Calculated properties

Cr$_{2}$Ni$_{5}$Rh$_{2}$ (C2/m) by r²SCAN -> plasma frequency 2.66 eV, rms Fermi velocity 1.70 ×10⁵ m/s, resistivity times mean free path 13.1 ×10⁻¹⁶ Ω m², lowest plasma frequency 2.53 eV, highest plasma frequency 2.81 eV, resistivity times mean free path along best axis 12.4 ×10⁻¹⁶ Ω m²
LaNiSi (I4$_{1}$md) by r²SCAN -> plasma frequency 2.72 eV, rms Fermi velocity 2.66 ×10⁵ m/s, resistivity times mean free path 20.6 ×10⁻¹⁶ Ω m², lowest plasma frequency 2.24 eV, highest plasma frequency 2.94 eV, resistivity times mean free path along best axis 17.3 ×10⁻¹⁶ Ω m²